DFT results

Crystal  Space group  Functional  Result
Zn(IO3)2  P21  r²SCAN  elastic constant C46 0.8 GPa
Sc₆AgTe₂  P6̄2m  r²SCAN  shear modulus 42.7 GPa; modulus of elasticity 108 GPa; Poisson's ratio σ 0.26; density 5.15 g cm⁻³; incompressibility K 74.3 GPa; universal anisotropy index (5G_V/G_R + K_V/K_R − 6) 0.21
MnNi2Pt  P4/mmm  r2SCAN+SOC  orbital magnetic moment of nickel with spins along c 0.041 Bohr magnetons
YbSe₄Cl₆  P1̄  r2SCAN+rVV10  Fermi-level density of states 0.46 per eV per atom